Computed values

When C<sub>11</sub>H<sub>15</sub>CuCl<sub>2</sub>N<sub>2</sub>O<sub>2</sub> (space group P1) (at p = 2 GPa) is calculated with r²SCAN+D3(BJ) (remark: doubtful: two programs disagree under rVV10), the shortest distance from H to its first shell of neighbours is 0.975 Å.